MoSeTe (R3m) | r2SCAN+D3(BJ) | conventional cell volume (hexagonal axes, Z = 3) 205.0 Å³
ZnSn (I-4m2) | PBEsol | unit cell volume (Z = 2) 86.53 Å³
CdHg4Zn3Te8 (R3m) | PBEsol | cell volume V (hexagonal axes) 1533 Å³ | number of atoms in the cell 48
SrAgAlGa₅ (P4mm) | rMS-RPBEl | unit cell volume 165.6 Å³ | number of formula units Z 1
CsLiTeBr₄Cl₂ (C2) | mBEEF (remark: doubtful: the cell isn't fully relaxed) | unit cell volume (18 atoms) 670.7 Å³
URe₃O₁₂ (Im-3m) | PBEsol | conventional cell volume 457.8 Å³ | number of formula units Z 2 | volume per atom 14.31 Å³
Rb₂SnCl₄I₂ (I4/mmm) | PBEsol+D3(BJ) | volume of the unit cell (Z = 2) 556.7 Å³
magnesium telluride (MgTe) (Fm-3m) | r2SCAN | cell volume (8 atoms) 210.5 Å³ | volume per atom 26.32 Å³
K₂AlF₆ (P-3m1) | r2SCAN | unit-cell volume (9 atoms) 123.4 Å³ | volume per atom 13.71 Å³
LiSc4Ru2 (R-3m) | HISS | volume of the conventional unit cell (hexagonal axes, Z = 3) 396.3 Å³
MgZnTe₂ (P-4m2) | r2SCAN+rVV10 | unit cell volume 122.8 Å³ | number of formula units Z 1
Al₄P₃Sb (Amm2) | LC-ωPBE | cell volume V (16 atoms) 350.1 Å³
Mg₂CoPd₉ (P4/mmm) | r2SCAN | conventional cell volume 178.3 Å³ | number of formula units Z 1 | volume per atom 14.86 Å³
Mg₂InCuAl₃Ge₂ (Amm2) | r2SCAN | volume of the unit cell 321.6 Å³ | number of formula units Z 2 | volume per atom 17.87 Å³
LiTaRuGe (F-43m) | PET-OMat-S (machine-learned potential) | conventional cell volume (16 atoms) 228.9 Å³
C2N2O6S2 (C2/c) | HSE06+D3 | cell volume V (Z = 4) 635.0 Å³
InGaSSe (P-6m2) | PBE+D3(BJ) | unit cell volume (8 atoms) 202.0 Å³
La₃AlO (Pm-3m) | PBEsol | unit cell volume (Z = 1) 122.7 Å³
WMoSi4 (Cmmm) | MACE-MPA-0 (machine-learned potential) | conventional cell volume 162.4 Å³ | number of formula units Z 2 | volume per atom 13.54 Å³
SnGe₄SeTe₄ (R3m) | PBEsol | cell volume (hexagonal axes) 789.3 Å³ | number of atoms in the cell 30
Tl₅Fe₃O₇ (P1) | r2SCAN | volume of the conventional unit cell 298.9 Å³ | number of atoms in the cell 15 | volume per atom 19.93 Å³
HfZrTi₂O₈ (Pm) | PBE | unit cell volume (12 atoms) 225.5 Å³
Ti₃Rh (Pm-3n) | r2SCAN+D3(BJ)-ATM | volume of the conventional unit cell (8 atoms) 123.8 Å³
YScZr₂N₄ (R-3m) | r2SCAN | unit cell volume (hexagonal axes, Z = 3) 298.3 Å³
MnPdTe₄ (C2/m) | r2SCAN+rVV10 | conventional cell volume (Z = 2) 304.4 Å³
YAl₂B₂N₅ (Imm2) | LDA | unit cell volume (Z = 2) 183.7 Å³
PdNiO₂ (R-3m) | r2SCAN | cell volume V (hexagonal axes, Z = 3) 126.8 Å³
CsRb₃PtH₄ (I4mm) | r2SCAN+rVV10 | unit cell volume (Z = 2) 454.1 Å³
Ir₂Se₃Te (P3m1) | PBE+D3(BJ) | unit cell volume 125.7 Å³ | number of formula units Z 1
MgZr₃ (Pm-3m) | r2SCAN+rVV10 | cell volume 89.00 Å³ | number of formula units Z 1
NaBi₃O₄I₂ (Cm) | HSE06 | unit-cell volume 432.8 Å³ | number of atoms in the cell 20
Hg₂I₄BrCl (P1) | HSE06+D3 | conventional cell volume 330.1 Å³ | number of atoms in the cell 8 | volume per atom 41.26 Å³